First-principles data

Q: What does DFT-r2SCAN give for BaSi2P2 (space group P4_2mc) (300 K)?
A: The cubic anharmonic force as a percentage of the harmonic force at classical thermal displacements is 18, the % of heat-carrying phonon scattering from 4ph processes is 7 and the percentage contribution of tunneling to thermal conductivity is 5.

Q: What does r²SCAN+U give for BaMnAsO6 (space group P312) (300 K)?
A: The cubic anharmonic force as a percentage of the harmonic force at classical thermal displacements is 17, the % of heat-carrying phonon scattering from 4ph processes is 5 and the percentage contribution of tunneling to thermal conductivity is 5.

Task: estimate the r²SCAN+U result for Sr2MnWO6 (space group P2_1/c) (300 K).
Answer: cubic anharmonic force as a percentage of the harmonic force at classical thermal displacements 16, % of heat-carrying phonon scattering from 4ph processes 11 and percentage contribution of tunneling to thermal conductivity 16

Q: What does DFT-r2SCAN give for Zn3Al2S6 (space group R3) (300 K)?
A: The cubic anharmonic force as a percentage of the harmonic force at classical thermal displacements is 19, the % of heat-carrying phonon scattering from 4ph processes is 8 and the percentage contribution of tunneling to thermal conductivity is 1.

Q: What does DFT-r2SCAN give for ABW-type RbAlSiO4 (300 K)?
A: The cubic anharmonic force as a percentage of the harmonic force at classical thermal displacements is 14.

Task: estimate the DFT-r2SCAN result for Li6UO6 (space group R-3m) (at 600 K).
Answer: cubic anharmonic force as a percentage of the harmonic force at classical thermal displacements 22, % of heat-carrying phonon scattering from 4ph processes 11 and percentage contribution of tunneling to thermal conductivity 14

Q: What does DFT-r2SCAN give for BaRu2O6 (space group P-31m) (at 600 K)?
A: The cubic anharmonic force as a percentage of the harmonic force at classical thermal displacements is 23, the % of heat-carrying phonon scattering from 4ph processes is 14 and the percentage contribution of tunneling to thermal conductivity is 11.

Q: What does r²SCAN+U give for alpha-iron trifluoride (300 K)?
A: The cubic anharmonic force as a percentage of the harmonic force at classical thermal displacements is 20, the % of heat-carrying phonon scattering from 4ph processes is 11 and the percentage contribution of tunneling to thermal conductivity is 7.

Q: What does r²SCAN+rVV10 give for SrBi2Se4 (space group R-3m) (300 K)?
A: The cubic anharmonic force as a percentage of the harmonic force at classical thermal displacements is 21, the % of heat-carrying phonon scattering from 4ph processes is 8 and the percentage contribution of tunneling to thermal conductivity is 9.

Q: What does r²SCAN+U give for Ca2NbMoO6 (space group P21/c) (at 600 K)?
A: The cubic anharmonic force as a percentage of the harmonic force at classical thermal displacements is 22, the % of heat-carrying phonon scattering from 4ph processes is 16 and the percentage contribution of tunneling to thermal conductivity is 25.

Task: estimate the DFT-r2SCAN result for Rb2Cd(SeO3)2 (space group R-3m) (300 K).
Answer: cubic anharmonic force as a percentage of the harmonic force at classical thermal displacements 18, % of heat-carrying phonon scattering from 4ph processes 22 and percentage contribution of tunneling to thermal conductivity 20

Task: estimate the DFT-r2SCAN result for VRhAs (space group Pnma) (300 K).
Answer: cubic anharmonic force as a percentage of the harmonic force at classical thermal displacements 18, % of heat-carrying phonon scattering from 4ph processes 4 and percentage contribution of tunneling to thermal conductivity 2

Task: estimate the r²SCAN+rVV10 result for SnSeS (space group P63mc) (at 600 K).
Answer: cubic anharmonic force as a percentage of the harmonic force at classical thermal displacements 22, % of heat-carrying phonon scattering from 4ph processes 9 and percentage contribution of tunneling to thermal conductivity 2

Task: estimate the DFT-r2SCAN result for CsMn(CN)3 (space group Fm-3m) (at 300 K).
Answer: cubic anharmonic force as a percentage of the harmonic force at classical thermal displacements 15

Task: estimate the r²SCAN+rVV10 result for Cu2HgGeTe3S (space group Cm) (at 300 K).
Answer: cubic anharmonic force as a percentage of the harmonic force at classical thermal displacements 24, % of heat-carrying phonon scattering from 4ph processes 21 and percentage contribution of tunneling to thermal conductivity 4

Q: What does r²SCAN+rVV10 give for CsSnSe2S (space group P-1) (at 300 K)?
A: The cubic anharmonic force as a percentage of the harmonic force at classical thermal displacements is 20, the % of heat-carrying phonon scattering from 4ph processes is 16 and the percentage contribution of tunneling to thermal conductivity is 12.

Task: estimate the DFT-r2SCAN result for Tm2Cu(SO4)2(TeO3)2 (space group P-1) (600 K).
Answer: cubic anharmonic force as a percentage of the harmonic force at classical thermal displacements 19, % of heat-carrying phonon scattering from 4ph processes 24 and percentage contribution of tunneling to thermal conductivity 36

Q: What does DFT-r2SCAN give for Cu3VTe3Se (space group R3m) (300 K)?
A: The cubic anharmonic force as a percentage of the harmonic force at classical thermal displacements is 20, the % of heat-carrying phonon scattering from 4ph processes is 10 and the percentage contribution of tunneling to thermal conductivity is 1.

Q: What does DFT-r2SCAN give for orthorhombic distrontium germanide (300 K)?
A: The cubic anharmonic force as a percentage of the harmonic force at classical thermal displacements is 19, the % of heat-carrying phonon scattering from 4ph processes is 10 and the percentage contribution of tunneling to thermal conductivity is 16.

Q: What does r²SCAN+rVV10 give for KSnSb (space group P6_3mc) (300 K)?
A: The cubic anharmonic force as a percentage of the harmonic force at classical thermal displacements is 21, the % of heat-carrying phonon scattering from 4ph processes is 17 and the percentage contribution of tunneling to thermal conductivity is 3.

Q: What does r²SCAN+U give for wakefieldite (cerium orthovanadate) (600 K)?
A: The cubic anharmonic force as a percentage of the harmonic force at classical thermal displacements is 20, the % of heat-carrying phonon scattering from 4ph processes is 13 and the percentage contribution of tunneling to thermal conductivity is 10.

Task: estimate the DFT-r2SCAN result for CuAlGeSe4 (space group I-4) (600 K).
Answer: cubic anharmonic force as a percentage of the harmonic force at classical thermal displacements 26, % of heat-carrying phonon scattering from 4ph processes 16 and percentage contribution of tunneling to thermal conductivity 3

Task: estimate the r²SCAN+U result for CrGeSbO6 (space group P4_2nm) (600 K).
Answer: cubic anharmonic force as a percentage of the harmonic force at classical thermal displacements 17, % of heat-carrying phonon scattering from 4ph processes 5 and percentage contribution of tunneling to thermal conductivity 4

Q: What does DFT-r2SCAN give for Mg(OH)F (magnesium hydroxyfluoride) (space group Pnma) (300 K)?
A: The cubic anharmonic force as a percentage of the harmonic force at classical thermal displacements is 19.